DFT results

We ran MN15 on NaCaSb (space group F4̄3m) and found that its theoretical band gap is 3.02 eV. We ran r²SCAN on Ba₃Ru₄Ga₄ (space group I4̄3m) and found that its field gradient Vzz (Ba) is -13.9 ×10²¹ V/m², its field gradient's asymmetry (Ba) is 0.00, its quadrupole coupling size (Ba) is 79.4 MHz, its highest NQR line (Ba) is 39.7 MHz, its field gradient Vzz (Ru) is -7.77 ×10²¹ V/m² and its field gradient's asymmetry (Ru) is 0.00. When Zr₂WMoS₈ (space group Pmm2) is calculated with r²SCAN-L, the density of states within about 0.4 eV of the Fermi level is 0.546 states/eV per atom. When glassy Co₀.₆Fe₀.₂₁Nb₀.₁₂Ta₀.₀₇ is calculated with r²SCAN (remark: a learned potential made the glass; this method failed its lab check), the vibrational thermal conductivity at 300 K is 0.79 W/(m K). We ran r²SCAN on Mg₂Ir₂B (space group Immm) and found that its bulk modulus is 149 GPa. We ran r²SCAN+rVV10 on Zr₂Ni(110) [I4/mcm] grown on ruthenium(0001) [P6₃/mmc] and found that its work of separation is 4.80 J/m², its shortest distance across is 2.67 Å and its contact potential is -1.58 eV. When InSb2Se3 (space group P-3m1) is calculated with r²SCAN+rVV10, the interband ε2 (0.5 eV) is 5.5, the interband ε2 (0.75 eV) is 2.8, the interband ε2 (1 eV) is 5.7, the interband ε2 (1.25 eV) is 8.6, the interband ε2 (1.5 eV) is 12 and the interband ε2 (2 eV) is 16. We ran r²SCAN on TiTaCAs (space group P6₃mc) and found that its quadrupole coupling size (Ta) is 168 MHz, its highest NQR line (Ta) is 35.9 MHz, its field gradient Vzz (C) is 0.19 ×10²¹ V/m², its field gradient's asymmetry (C) is 0.00, its field gradient Vzz (As) is -4.42 ×10²¹ V/m² and its field gradient's asymmetry (As) is 0.00.